Q: What does r2SCAN+rVV10 give for a tetragonal LaOF(101)/tetragonal WSi2(110) junction (remark: an idealized interface; this method failed its lab check)?
A: The frozen-ion A/C of the interface is -1.5 m²/F and the clamped-ion EOT penalty is -0.5 Å.

Q: What does r2SCAN+rVV10 give for R-3c AlF3(01-12) on Fm-3m TaC(100) (remark: an idealized interface; this method failed its lab check)?
A: The frozen-ion A/C of the interface is -2.8 m²/F and the clamped-ion EOT penalty is -1.0 Å.